Simulation summary

A missing copper atom in BaCuSi2P3 (P2_1/m) (in the growth that favours it most) was studied in r2SCAN with HSE06 band edges, where its formation energy with Fermi level in mid gap equals 0.44 eV. A nitrogen-on-oxygen substitution in In2Ti2O7 (C2/m) (site 4i at 0.43 0 0.73, in the growth that favours it most) was studied in r2SCAN with HSE06 band edges, where its formation energy with Fermi level in mid gap equals 2.64 eV. Within r2SCAN+rVV10 with HSE06 band edges, a missing magnesium atom in Sr2MgBiSb (Cmc2_1) (in the growth that favours it most) (remark: further charges may be stable) is found to have a formation energy with Fermi level in mid gap of 1.00 eV. A sodium-on-potassium substitution in tetragonal KHF2 (in the growth that favours it most) was studied in r2SCAN with HSE06 band edges, where its formation energy with Fermi level in mid gap equals 0.23 eV.